Calculated properties

Task: estimate the r²SCAN+rVV10 shifted to the HSE06 gap result for Ga₆GeTe₁₀ [C2, no. 5].
Answer: refractive index extrapolated to infinite wavelength 3.15, clamped-ion dielectric permittivity ε(∞) 9.92, optical constant n at 589 nm 3.77, long-wavelength refractive-index anisotropy 0.066, birefringence value (Δn) at λ = 589 nm 0.094 and absorption threshold for vertical transitions at α = 1 μm⁻¹ 1.71 eV

Q: What does r²SCAN shifted to the HSE06 gap+SOC give for AgBi2SbS5 [Cmc21]?
A: The refractive index extrapolated to infinite wavelength is 3.60, the clamped-ion dielectric permittivity ε(∞) is 12.9, the optical constant n at 589 nm is 4.23, the long-wavelength refractive-index anisotropy is 0.411, the birefringence value (Δn) at λ = 589 nm is 0.623 and the absorption threshold for vertical transitions at α = 1 μm⁻¹ is 0.92 eV.

Task: estimate the r²SCAN shifted to the HSE06 gap result for InV3O9 [C2/c].
Answer: refractive index extrapolated to infinite wavelength 1.93, clamped-ion dielectric permittivity ε(∞) 3.74, optical constant n at 589 nm 2.00, long-wavelength refractive-index anisotropy 0.027, birefringence value (Δn) at λ = 589 nm 0.024 and Abbe number Vd 19

Task: estimate the r²SCAN+rVV10 shifted to the HSE06 gap result for Br₆GeRb₂ [Fm-3m, no. 225].
Answer: refractive index extrapolated to infinite wavelength 1.95, clamped-ion dielectric permittivity ε(∞) 3.79, optical constant n at 589 nm 2.12, absorption threshold for vertical transitions at α = 1 μm⁻¹ 2.19 eV, calculated absorption onset relative to the band gap 0.59 eV and absorption threshold for vertical transitions at α = 10 μm⁻¹ 3.10 eV